Calculated properties

When Zr3Fe2Ge4 [C2/m] is calculated with r²SCAN, the ΔE_hull is 70 meV/atom, the E_coh is 5.21 eV atom⁻¹, the DOS at EF is 0.37 per eV per atom, the γ_bare is 7.83 mJ/(mol K²) and the calculated density is 7.42 g/cm³.

When cubic Rh4Mn3Hf [Im-3m] is calculated with r²SCAN, the ΔE_hull is 9 meV/atom, the E_coh is 5.38 eV atom⁻¹, the DOS at EF is 0.49 per eV per atom, the γ_bare is 9.28 mJ/(mol K²), the calculated density is 10.58 g/cm³ and the formation enthalpy with spin-orbit coupling is -0.655 eV atom⁻¹.

We ran r²SCAN on Hf6CrRu5 [Immm] and found that its ΔE_hull is 39 meV/atom, its E_coh is 6.78 eV atom⁻¹, its DOS at EF is 0.39 per eV per atom, its γ_bare is 11.0 mJ/(mol K²), its calculated density is 13.33 g/cm³ and its formation enthalpy with spin-orbit coupling is -0.692 eV atom⁻¹.

When monoclinic Sn3BaSb2 [C2/m] is calculated with r2SCAN+rVV10, the ΔE_hull is 79 meV/atom, the E_coh is 3.41 eV atom⁻¹, the DOS at EF is 0.38 per eV per atom, the γ_bare is 5.34 mJ/(mol K²), the calculated density is 6.38 g/cm³ and the formation enthalpy with spin-orbit coupling is -0.375 eV atom⁻¹.

We ran r²SCAN on BiZn2IrO8 [Cmmm] and found that its ΔE_hull is 81 meV/atom, its E_coh is 3.91 eV atom⁻¹, its DOS at EF is 0.13 per eV per atom, its γ_bare is 3.7 mJ/(mol K²), its calculated density is 7.92 g/cm³ and its formation enthalpy with spin-orbit coupling is -0.960 eV atom⁻¹.

When tetragonal InZr2HfN [P4/mmm] is calculated with r²SCAN, the ΔE_hull is 100 meV/atom, the E_coh is 5.91 eV atom⁻¹, the DOS at EF is 0.69 per eV per atom, the γ_bare is 8.20 mJ/(mol K²), the calculated density is 8.95 g/cm³ and the formation enthalpy with spin-orbit coupling is -0.930 eV atom⁻¹.

We ran r²SCAN on orthorhombic Al3RuNb12 [Pmmm] and found that its ΔE_hull is 13 meV/atom, its E_coh is 6.14 eV atom⁻¹, its DOS at EF is 0.91 per eV per atom, its γ_bare is 34.2 mJ/(mol K²) and its calculated density is 7.79 g/cm³.

When orthorhombic SnNbMg14 [Amm2] is calculated with r²SCAN, the ΔE_hull is 83 meV/atom, the E_coh is 2.07 eV atom⁻¹, the DOS at EF is 0.39 per eV per atom, the γ_bare is 14.9 mJ/(mol K²), the calculated density is 2.62 g/cm³ and the formation enthalpy with spin-orbit coupling is 0.032 eV atom⁻¹.

We ran r²SCAN on rhombohedral Ga3Co8Mn4As [R-3m] and found that its ΔE_hull is 0.0 meV/atom, its E_coh is 4.12 eV atom⁻¹, its DOS at EF is 0.48 per eV per atom, its γ_bare is 17.9 mJ/(mol K²) and its calculated density is 8.82 g/cm³.

When Cu9Fe9S16 [P-42m] is calculated with r²SCAN, the ΔE_hull is 32 meV/atom, the E_coh is 4.14 eV atom⁻¹, the DOS at EF is 0.27 per eV per atom, the γ_bare is 22.1 mJ/(mol K²) and the calculated density is 4.44 g/cm³. Experimentally, it has a density of 4.36 g/cm³ (mooihoekite, measured specific gravity).

When orthorhombic Au2Pd5Sc [Pbam] is calculated with r²SCAN, the ΔE_hull is 3 meV/atom, the E_coh is 4.43 eV atom⁻¹, the DOS at EF is 0.27 per eV per atom, the γ_bare is 5.12 mJ/(mol K²), the calculated density is 12.66 g/cm³ and the formation enthalpy with spin-orbit coupling is -0.516 eV atom⁻¹.

When Nb5Cr4Mn [P4/mmm] is calculated with r²SCAN, the ΔE_hull is 143 meV/atom, the E_coh is 4.80 eV atom⁻¹, the DOS at EF is 0.78 per eV per atom, the γ_bare is 18.5 mJ/(mol K²) and the calculated density is 8.16 g/cm³.

When orthorhombic Ga2NiFe6 [Immm] is calculated with r²SCAN, the ΔE_hull is 94 meV/atom, the E_coh is 4.32 eV atom⁻¹, the DOS at EF is 0.62 per eV per atom, the γ_bare is 13.23 mJ/(mol K²) and the calculated density is 8.10 g/cm³.

When orthorhombic Al2PtMg [Cmcm] is calculated with r²SCAN, the ΔE_hull is 0.0 meV/atom, the E_coh is 4.41 eV atom⁻¹, the DOS at EF is 0.32 per eV per atom, the γ_bare is 3.00 mJ/(mol K²), the calculated density is 6.61 g/cm³ and the formation enthalpy with spin-orbit coupling is -0.763 eV atom⁻¹.

We ran r²SCAN on Rb2BiCu3F12 [R-3m] and found that its ΔE_hull is 38 meV/atom, its E_coh is 3.71 eV atom⁻¹, its DOS at EF is 0.06 per eV per atom, its γ_bare is 2.3 mJ/(mol K²), its calculated density is 4.94 g/cm³ and its formation enthalpy with spin-orbit coupling is -2.227 eV atom⁻¹.

We ran r²SCAN on orthorhombic SnIn2Ir2RhY3 [Amm2] and found that its ΔE_hull is 3 meV/atom, its E_coh is 5.31 eV atom⁻¹, its DOS at EF is 0.64 per eV per atom, its γ_bare is 13.68 mJ/(mol K²), its calculated density is 9.64 g/cm³ and its formation enthalpy with spin-orbit coupling is -0.849 eV atom⁻¹.

We ran r2SCAN+rVV10 on tetragonal Ba2SbAs2 [P4/mbm] and found that its ΔE_hull is 87 meV/atom, its E_coh is 3.71 eV atom⁻¹, its DOS at EF is 0.56 per eV per atom, its γ_bare is 6.55 mJ/(mol K²), its calculated density is 5.90 g/cm³ and its formation enthalpy with spin-orbit coupling is -1.036 eV atom⁻¹.

When hexagonal SnBaAsO [P6_3mc] is calculated with r2SCAN+rVV10, the ΔE_hull is 104 meV/atom, the E_coh is 4.38 eV atom⁻¹, the DOS at EF is 0.30 per eV per atom, the γ_bare is 2.80 mJ/(mol K²), the calculated density is 5.51 g/cm³ and the formation enthalpy with spin-orbit coupling is -1.481 eV atom⁻¹.

When TiNi5P [P4/mmm] is calculated with r²SCAN, the ΔE_hull is 30 meV/atom, the E_coh is 4.96 eV atom⁻¹, the DOS at EF is 0.49 per eV per atom, the γ_bare is 8.19 mJ/(mol K²) and the calculated density is 7.65 g/cm³.

When monoclinic Co2GeTa4Se12 [C2/m] is calculated with r2SCAN+rVV10, the ΔE_hull is 44 meV/atom, the E_coh is 4.89 eV atom⁻¹, the DOS at EF is 0.13 per eV per atom, the γ_bare is 5.7 mJ/(mol K²), the calculated density is 7.44 g/cm³ and the formation enthalpy with spin-orbit coupling is -0.685 eV atom⁻¹.

We ran r²SCAN on monoclinic Pt3Si [P2_1/m] and found that its ΔE_hull is 121 meV/atom, its E_coh is 5.91 eV atom⁻¹, its DOS at EF is 0.35 per eV per atom, its γ_bare is 3.28 mJ/(mol K²), its calculated density is 16.96 g/cm³ and its formation enthalpy with spin-orbit coupling is -0.440 eV atom⁻¹. Measurements on Pt3Si (phase not stated) find a formation enthalpy of -210.9 kJ/mol, or -0.5464 eV/atom. Measurements on Pt3Si (α, low-temperature, GePt3 type, C2/m) find a density of 17.56 g/cm³.

We ran r²SCAN on tetragonal Ir2NpB2C [I4/mmm] and found that its ΔE_hull is 0.0 meV/atom, its E_coh is 7.03 eV atom⁻¹, its DOS at EF is 0.37 per eV per atom, its γ_bare is 5.28 mJ/(mol K²), its calculated density is 14.34 g/cm³ and its formation enthalpy with spin-orbit coupling is -0.573 eV atom⁻¹.

We ran r²SCAN on monoclinic GaPd6Sr2Ge [C2/m] and found that its ΔE_hull is 64 meV/atom, its E_coh is 4.13 eV atom⁻¹, its DOS at EF is 0.31 per eV per atom, its γ_bare is 7.3 mJ/(mol K²) and its calculated density is 7.64 g/cm³.

We ran r²SCAN on rhombohedral Zn2Au4AgCu [R-3m] and found that its ΔE_hull is 23 meV/atom, its E_coh is 3.06 eV atom⁻¹, its DOS at EF is 0.25 per eV per atom, its γ_bare is 4.72 mJ/(mol K²), its calculated density is 14.3 g/cm³ and its formation enthalpy with spin-orbit coupling is -0.138 eV atom⁻¹.